Calculated properties

In3Li2NaS3Se3 (space group Cm) was studied in HSE06, where its electron complexity factor (HSE06) equals 3.2, its effective mass m* of electrons along the axis of smallest mass from the HSE06 hybrid functional equals 0.35 m_e, its HSE06 electron effective mass along the heaviest direction equals 0.54 m_e, its minimum vertical separation between the two lowest conduction bands near the CBM (HSE06) equals 1.16 eV, its assured electron complexity factor (HSE06) equals 1.1 and its assured m*_DOS,e (HSE06) equals 0.43 m_e.